Simulation summary

According to DD-r2SCANH, ordered Mg₀.₂₅Cd₀.₇₅S (P4̄3m) has a calculated band gap of 3.31 eV.